1. C1 In1 Mn2 (space group R-3m): r2SCAN net moment per formula unit 0.00 μB
2. CoCu8 (space group I4/mmm): HSE06 (remark: other calculations of this phase find no net moment) net moment per formula unit 1.88 μB